Calculated properties

At the r2SCAN level, Ni6RhV2 [#12] shows a V 3d orbital occupancy per atom of 3.9, a band center ε_3d − E_F of occupied V states of -2.48 eV, a Ni 3d orbital occupancy per atom of 8.8, a band center ε_3d − E_F of occupied Ni states of -2.06 eV, a Rh 4d orbital occupancy per atom of 8.3 and a band center ε_4d − E_F of occupied Rh states of -3.45 eV.

At the HSE06 level, ScAgGe [P-6m2] shows a calculated band gap E_g of 0.00 eV.

According to r2SCAN+rVV10, Cs2LiTbCl6 [Fm-3m] has a frequency of the uppermost Cl NQR line of 3.90 MHz.

At the r2SCAN+U level, MgMn2O8P2 [#1] shows a V_zz at the Mg nucleus of 0.84 ×10²¹ V/m², an electric field gradient asymmetry η at the magnesium nucleus of 0.81, a magnitude of the Mg quadrupole coupling constant of 4.06 MHz and a frequency of the uppermost Mg NQR line of 1.11 MHz.

According to r2SCAN, Ga2HfMgO6 [#146] has a compression modulus of 188 GPa.

According to r2SCAN+U, CoCuF6Fe [#102] (T/K = 300) has a frequency at 50% cumulative lattice thermal conductivity for 100 nm grains of 85 cm⁻¹ and a frequency at 90% cumulative lattice thermal conductivity for 100 nm grains of 213 cm⁻¹.

At the r2SCAN+U shifted to the HSE06 gap level, Cs2MnF4 (cesium tetrafluoromanganate(II)) [#139] shows a RI (long-wavelength limit) of 1.55, an electronic dielectric constant of 2.40, an optical constant n at 589 nm of 1.56, a long-wavelength birefringence of 0.000, a 589 nm birefringence of 0.001 and an Abbe no. of 72.

At the r2SCAN+rVV10 level, AgInMg2Se4 [#8] shows a phonon cut-off frequency ν_max of 330 cm⁻¹, a maximum longitudinal phonon frequency at the Gamma point of 330 cm⁻¹, a phonon band center of 156 cm⁻¹, a Debye temp. (from avg. phonon frequency) of 298 K, a largest phonon band gap of 23 cm⁻¹ and a phonon zero-point energy E_ZP of 28.9 meV atom⁻¹.

According to r2SCAN+U, CoCr4MgO8 [#119] (T/K = 600) has a κ_ph of 20 W/m-K, a monoisotopic lattice thermal conductivity of 20 W/m-K, a κ_L at 100 nm grain size of 10 W/m-K, a lattice heat diffusivity of 5.4 mm²/s, a ρc_v of 3.64 MJ/(m³ K) and an anharmonic phonon linewidth as a percentage of phonon frequency (weighted by heat capacity) of 1.1.

At the r2SCAN+U level, Ca2CoO6Re [#14] shows a vibrational free energy at 50 K of 61 meV atom⁻¹, a vibrational free energy at 100 K of 60 meV atom⁻¹, a vibrational free energy at 200 K of 51 meV atom⁻¹, a vibrational free energy at 298 K of 34 meV atom⁻¹, a vibrational free energy at 600 K of -56 meV atom⁻¹ and a vibrational free energy at 1000 K of -231 meV atom⁻¹.

At the PET-OMAD-S (machine-learned potential) level, Hf3W2 [#166] shows a softest optical mode frequency at q = 0 (negative if unstable) of 83.53 cm⁻¹.

At the CHGNet 0.3.0 (machine-learned potential) level, AgCo3NbNi [#160] (remark: without LO-TO splitting) shows a highest Γ-point phonon frequency of 257 cm⁻¹.

According to WC, VMoN [P4/nmm] has an enthalpy of formation of -0.94 eV/atom.

At the r2SCAN level, Be15O16Pb [#143] shows a compression modulus of 173 GPa.

According to r2SCAN+rVV10, Rb2Cu2PaTe4 [C2/m] has a conduction-band effective mass of 1.20 m_e.

According to r2SCAN, BaCaMgSb2 [#36] (remark: signs depend on the cell's orientation) has a nonlinear optical coefficient d33 of -32.5 pm/V, a nonlinear optical coefficient d31 of -12.7 pm/V and a nonlinear optical coefficient d32 of -3.77 pm/V.

According to r2SCAN, the (0 0 1) surface plane of GePtSc [#62] (terminated by Sc over PtGe) has a perpendicular relaxation of the outermost scandium atoms away from the slab's central plane of -0.34 Å.

According to PBEsol with spin–orbit coupling, LaPdSb2 [#129] has a Drude plasma energy of 3.5 eV, a Fermi-surface rms of the electron group velocity of 0.39 ×10⁶ m/s, a N_↑(E_F) + N_↓(E_F) of 0.77 per eV per atom, a λ_ep of 1.49, an electron–phonon transport coupling constant λ_tr of 1.26 and an energy below which phonons contribute 50% of the transport coupling constant λ_tr of 4.2 meV.

At the HSE06 with spin–orbit coupling level, electrons in Mg4P6N12S [I-43m] shows a thermoelectric power (TEP) at room temperature with doping of 1e+18 per cubic centimetre of -404 μV/K, a thermoelectric power (TEP) at room temperature with doping of 1e+19 per cubic centimetre of -214 μV/K and a thermoelectric power (TEP) at room temperature with doping of 1e+20 per cubic centimetre of -70 μV/K.

At the r2SCAN level, MoCu2 [I4/mmm] shows an enthalpy of formation of 0.19 eV/atom.

According to BEEF-vdW, an isolated sheet of AsP5 (remark: doubtful) has an ionisation energy of 5.44 eV.

According to HSE06, Mg2SiO4 (magnesium orthosilicate) [#36] has a calculated band gap E_g of 6.75 eV. In the lab, Mg2SiO4 (forsterite, Pnma) shows a band gap of 7.8 eV.

According to r2SCAN, Cu2MgZr [#194] has a magnitude of the Zr quadrupole coupling constant of 17.5 MHz, a frequency of the uppermost Zr NQR line of 5.26 MHz, a V_zz at the Cu nucleus of 0.83 ×10²¹ V/m², an electric field gradient asymmetry η at the copper nucleus of 0.00, a magnitude of the Cu quadrupole coupling constant of 4.42 MHz and a frequency of the uppermost Cu NQR line of 2.21 MHz.

At the r2SCAN+rVV10 level, Hf3S6Y [#12] shows a V/N of 21.2 Å³/atom.